Computed values

* cubic Co5PtS8 (F-43m): DFT (r2SCAN) constant-volume heat capacity (Cv, 50 K) 43 J/(mol K), constant-volume heat capacity (Cv, 100 K) 139 J/(mol K), constant-volume heat capacity (Cv, 200 K) 260 J/(mol K), constant-volume heat capacity (Cv, 298 K) 304 J/(mol K), constant-volume heat capacity (Cv, 600 K) 337 J/(mol K), constant-volume heat capacity (Cv, 1000 K) 344 J/(mol K)
* orthorhombic Al4As2O9 (Pbam): DFT (r2SCAN) S_vib(50 K) 8 J/(mol K), S_vib(100 K) 38 J/(mol K), S_vib(200 K) 125 J/(mol K), S_vib(298 K) 212 J/(mol K), S_vib(600 K) 420 J/(mol K), S_vib(1000 K) 597 J/(mol K)
* triclinic Ti3Pd4Au2 (P-1): DFT (r2SCAN) energy above the convex hull 58 meV/atom, atomisation energy per atom 4.73 eV per atom, DOS at EF 0.52 per eV per atom, band value of the electronic specific heat coefficient 11.07 mJ/(mol K²), ρ 11.38 g/cm^3, spin-orbit-corrected formation energy per atom -0.596 eV per atom
* HfTeS (P3m1): r2SCAN+rVV10 energy above the convex hull 20 meV/atom, atomisation energy per atom 5.46 eV per atom, DOS at EF 0.04 per eV per atom, band value of the electronic specific heat coefficient 0.27 mJ/(mol K²), ρ 7.05 g/cm^3, spin-orbit-corrected formation energy per atom -1.370 eV per atom
* Zr2MoAl (P4/mmm): DFT (r2SCAN) energy above the convex hull 44 meV/atom, atomisation energy per atom 5.46 eV per atom, DOS at EF 0.57 per eV per atom, band value of the electronic specific heat coefficient 5.40 mJ/(mol K²), ρ 6.64 g/cm^3
* monoclinic Zr2V4Fe3C3 (C2/c): DFT (r2SCAN) energy above the convex hull 48 meV/atom, atomisation energy per atom 6.06 eV per atom, DOS at EF 0.59 per eV per atom, band value of the electronic specific heat coefficient 16.6 mJ/(mol K²), ρ 6.60 g/cm^3
* zircon-type scandium orthovanadate (ScVO4): PET-OMAD-S (machine-learned potential) softest optical mode frequency at q = 0 (negative if unstable) 107.4 1/cm, linear CTE α_avg (300 K) 5.761 ppm/K, Grüneisen coefficient at a temperature of 300 K 0.991, isobaric heat capacity Cp at T = 300 K 111.60 J/(mol K), S_298.15 112.20 J/(mol K); vs observed: linear thermal expansion coefficient = 4.05 10⁻⁶/K (zircon, along a, 293 to 1473 K, high-temperature XRD)
* Mg6Pd2Zn (P-3m1): DFT (r2SCAN) energy above the convex hull 52 meV/atom, atomisation energy per atom 2.57 eV per atom, DOS at EF 0.28 per eV per atom, band value of the electronic specific heat coefficient 5.85 mJ/(mol K²), ρ 4.40 g/cm^3
* orthorhombic YbPdO3 (Cmcm): DFT (r2SCAN) energy above the convex hull 112 meV/atom, atomisation energy per atom 4.83 eV per atom, DOS at EF 0.71 per eV per atom, band value of the electronic specific heat coefficient 8.40 mJ/(mol K²), ρ 9.63 g/cm^3, spin-orbit-corrected formation energy per atom -1.930 eV per atom
* A15 V3Ir (Pm-3n): PBEsol+DMFT electronic heat capacity coefficient 8.096 mJ/(mol K²)
* rhombohedral Y5Hf3N8 (R-3m): r2SCAN, harmonic, at constant volume harmonic heat capacity CV at 298 K (r2SCAN) 323 J/(mol K)
* tetragonal Ti12CuAl3 (P4/mmm): DFT (r2SCAN) energy above the convex hull 44 meV/atom, atomisation energy per atom 4.63 eV per atom, DOS at EF 0.88 per eV per atom, band value of the electronic specific heat coefficient 33.3 mJ/(mol K²), ρ 4.56 g/cm^3